Within PBE, the (110) surface of MoCrAl in I4mm (8.7 Å film) (remark: doubtful: it includes the strain energy of another functional's geometry) is found to have a surface formation energy of 2.2 J/m^2. Within r²SCAN+rVV10, the (11-20) surface of KSn2H in P3m1 is found to have a surface formation energy of 0.6 J/m^2. Within PET-MAD-S 1.6+D3(BJ) (machine-learned potential), a (100) slab of zirconium titanate in I4̄m2 (7.8 Å thin film) is found to have a surface formation energy of 1.0 J/m^2. Within PET-OMAD-S (machine-learned potential), a (010) slab of monoclinic zirconium dioxide (10.4 Å thin film) is found to have a surface formation energy of 2.4 J/m^2. In experiments on ZrO2 (monoclinic, P21/c), the mean surface energy is 1.9 J/m² (surface enthalpy, derived from calorimetric data). Within r²SCAN+rVV10, a (211) slab of PbFCl-type lanthanum fluoride sulfide is found to have a surface formation energy of 1.0 J/m^2. A (112̄0) slab of InAlPAs in R3m (8.1 Å thin film) was studied in RPBE (remark: doubtful: it includes the strain energy of another functional's geometry), where its surface formation energy equals 0.4 J/m^2. Within r²SCAN+rVV10, a (110) slab of FrPaO₃ in Pm3̄m is found to have a surface formation energy of 0.9 J/m^2. The (0001) surface of Na3As-type Rb3As in P63/mmc (16.3 Å film) was studied in PBE, where its surface formation energy equals 0.2 J/m^2. Within r2SCAN, a (001) slab of CaRuIrSi₂ in I4̄m2 is found to have a surface formation energy of 1.2 J/m^2. A (100) slab of gallium sesquisulfide in Imm2 (3.6 Å thin film) was studied in PBEsol+D3 (remark: doubtful: it includes the strain energy of another functional's geometry), where its surface formation energy equals 0.6 J/m^2. A (110) slab of eta-AuSn₄ in Ccce (5.7 Å thin film) was studied in r2SCAN, where its surface formation energy equals 0.3 J/m^2. Within PET-OMAD-S (machine-learned potential), a (101̄1) slab of C₄Si in R3̄m (4.8 Å thin film) is found to have a surface formation energy of 1.8 J/m^2. The (111) surface of LuYHg2 in Fm-3m was studied in r2SCAN, where its surface formation energy equals 1.2 J/m^2. The (110) surface of TiTaGe2Si2 in F222 (4.2 Å film) was studied in PET-OMat-S (machine-learned potential), where its surface formation energy equals 1.2 J/m^2. Within r2SCAN, a (100) slab of cubic Laves phase ThIr₂ is found to have a surface formation energy of 1.7 J/m^2. A (112̄0) slab of Cd₅S₂SeTe₂ in R3m (4.3 Å thin film) was studied in PBEsol, where its surface formation energy equals 0.2 J/m^2. The (001) surface of ε-FeSi in P213 (6.6 Å film) was studied in rev-vdW-DF2 (remark: doubtful: it includes the strain energy of another functional's geometry), where its surface formation energy equals 2.7 J/m^2. Within r2SCAN, a (0001) slab of hexagonal copper monosulfide is found to have a surface formation energy of 0.5 J/m^2. Within PBE, a (110) slab of PbGe in F4̄3m (18.2 Å thin film) is found to have a surface formation energy of 0.5 J/m^2. Within MACE-MPA-0 (machine-learned potential), a (010) slab of CuTe₂Br in P2₁/c (4.8 Å thin film) is found to have a surface formation energy of 0.1 J/m^2. A (001) slab of Mn₂ZnS₃ in Immm (21.4 Å thin film) was studied in PBEsol (remark: not the ground state), where its surface formation energy equals 0.8 J/m^2. The (010) surface of KAc2Pd2Pt in Cmcm was studied in r²SCAN+rVV10, where its surface formation energy equals 0.2 J/m^2. Within r²SCAN+rVV10, the (100) surface of YAuPb in F-43m (another cut) is found to have a surface formation energy of 1.4 J/m^2. A (110) slab of IrPS in P2₁3 was studied in r2SCAN, where its surface formation energy equals 2.1 J/m^2. Within r²SCAN+rVV10, a (001) slab of Sc₂Rh₃Pb in P4/mmm (alternative termination) is found to have a surface formation energy of 1.3 J/m^2. A (100) slab of La₃Mg in Pm3̄m was studied in PBE, where its surface formation energy equals 0.8 J/m^2. The (100) surface of Ga2AlP2Sb in I-4m2 (6.1 Å film) was studied in PBEsol (remark: doubtful: it includes the strain energy of another functional's geometry), where its surface formation energy equals 0.8 J/m^2. Within r2SCAN, a (100) slab of half-Heusler MgNiSb (spin-unpolarized) is found to have a surface formation energy of 1.3 J/m^2. Within r2SCAN, a (110) slab of CaPtZnSi₂ in I4mm is found to have a surface formation energy of 1.0 J/m^2. A (121) slab of lanthanum scandate in Imma was studied in r2SCAN, where its surface formation energy equals 1.2 J/m^2. Within PET-OMat-S (machine-learned potential), a (010) slab of Hf₂TiMoC₄ in C2/m (7.9 Å thin film) is found to have a surface formation energy of 2.9 J/m^2. Within r2SCAN, a (010) slab of IrMoO₅ in Amm2 (3.9 Å thin film) (remark: doubtful: it includes the strain energy of another functional's geometry) is found to have a surface formation energy of 0.6 J/m^2.